Calculations on Ge<sub>2</sub>SbAsTe<sub>5</sub> [P3m1, no. 156] with rev-vdW-DF2 yield a unit cell volume of 259.0 Å³ and a number of formula units Z of 1.
With DFT (r2SCAN), we obtain for Mg<sub>2</sub>SiSe<sub>4</sub> [Fd-3m, no. 227] a cell volume of 1238 Å³, a number of atoms in the cell of 56 and a volume per atom of 22.11 Å³.